First-principles data

When BaMg9In2 (space group I41/amd) is calculated with DFT-r2SCAN, the states at the Fermi level is 0.45 per eV per atom. When S migration by the vacancy mechanism in Sc6SbS4 (space group Cmcm) (path: the easiest) is calculated with r2SCAN on a learned potential's paths, the migration barrier is 2.43 eV. We ran PET-MAD-S 1.6 (machine-learned potential) on Mg5BeNiSe8 (space group Immm) and found that its lowest optical phonon at the zone centre (negative if imaginary) is -194.0 cm⁻¹. We ran DFT-r2SCAN on Rb3VO(CO3)(O2)2 (space group Cm, monoclinic) (remark: signs depend on the cell's orientation) and found that its electrons' part of the Pockels coefficient (r51) is -1.15 pm/V, its electrons' part of the Pockels coefficient (r13) is -1.16 pm/V, its electrons' part of the Pockels coefficient (r11) is -1.14 pm/V, its electrons' part of the Pockels coefficient (r33) is -0.18 pm/V, its electrons' part of the Pockels coefficient (r31) is -0.97 pm/V and its electrons' part of the Pockels coefficient (r42) is -0.51 pm/V. When Sr4Pd (space group Pm-3m) is calculated with DFT-r2SCAN, the formation energy is -0.3 eV per atom. When Ga23TaB8N32 (space group P1) is calculated with DFT-HSE06, the largest atomic moment is 0.59 μB and the magnetisation is 0.03 T. When Hf5NiSb3 (space group P63/mcm) is calculated with DFT-r2SCAN, the interband ε2 (0.5 eV) is 58, the interband ε2 (0.75 eV) is 51, the interband ε2 (1 eV) is 34, the interband ε2 (1.25 eV) is 26, the interband ε2 (1.5 eV) is 23 and the interband ε2 (2 eV) is 21. When Mo6S7Br (space group P1, triclinic) (near configuration) is calculated with MACE-MPA-0 (machine-learned potential), the interaction energy of the pair (negative for attraction) is 0.264 eV. We ran r2SCAN+U on BaCr(PO4)2 (space group P-3, trigonal) and found that its electrons per atom (filled shells, Ba 5p) is 6.0, its band centre from the valence band top (filled shells, Ba 5p) is -10.46 eV, its electrons per atom (filled shells, Cr 3d) is 3.9, its band centre from the valence band top (filled shells, Cr 3d) is -3.25 eV, its electrons per atom (filled shells, P 3p) is 1.0 and its band centre from the valence band top (filled shells, P 3p) is -5.25 eV. When Ba2MnTaS6 (space group Fm-3m, cubic) is calculated with DFT-r2SCAN, the band centre from the Fermi level (filled shells, S 3p) is -2.53 eV. When Hf2Mn (space group Cmcm, orthorhombic) is calculated with DFT-r2SCAN, the states at Fermi level with spin-orbit coupling is 0.61 per eV per atom and the cohesive energy with spin-orbit coupling is 5.10 eV/atom. We ran DFT-r2SCAN on melt-quenched amorphous Si:H (19 at.% H, density 2.066 g/cm³) (remark: a learned potential made the glass) and found that its static dielectric constant is 12.504. When a scandium interstitial (Sc_i) in orthorhombic LaScO3 (space group Pnma, orthorhombic) is calculated with DFT-HSE06, the transition level above valence band (0/-1) is 5.63 eV and the transition level below conduction band (0/-1) is 0.21 eV. When La2WC2 (space group P42/mnm, tetragonal) is calculated with DFT-r2SCAN, the colour CIELAB (L*) is 76, the colour CIELAB (a*) is -1, the colour CIELAB (b*) is 5 and the colour CIELAB (C*) is 5. When ZnSb2O4 (space group P42/mbc, tetragonal) is calculated with DFT-r2SCAN, the strongest infrared line is 572 cm-1, the strongest infrared line's intensity is 1431 km/mol, the total infrared intensity is 4982 km/mol and the highest polar longitudinal frequency is 717 cm-1. We ran r2SCAN+SOC on p-type transport in alpha-RuP4 (space group P21/c, monoclinic) (remark: The undoped crystal's own electrons and holes change the coefficient by 10 μV/K or more up to 10¹⁹ per cm³ at 900 K, and the second set's often at heavier doping and lower temperature too. Those values hang on the gap, and on giving electrons and holes the same relaxation time. r2SCAN usually makes a gap too narrow. HSE06 gives these bands a gap of 1.49 eV) and found that its Seebeck coefficient at 900 K (doping 1e+18 per cm³) is 271 μV/K, its Seebeck coefficient at 900 K (doping 1e+19 per cm³) is 525 μV/K, its Seebeck coefficient at 900 K (doping 1e+20 per cm³) is 352 μV/K and its Seebeck coefficient at 900 K (doping 1e+21 per cm³) is 162 μV/K.